Computed values

Q: What does HSE06 hybrid DFT give for trigonal TaZrBiO6 (No. 163)?
A: The calculated energy gap is 3.50 eV.

Task: estimate the r2SCAN meta-GGA result for CsTlCdF6 (Imma).
Answer: calculated energy gap 2.70 eV

Task: estimate the r²SCAN+rVV10 result for tetragonal AlCd2AgTe4 (No. 121).
Answer: calculated energy gap 1.41 eV

Task: estimate the r2SCAN meta-GGA result for tetragonal In2AgBaGe (No. 107).
Answer: calculated energy gap 0.00 eV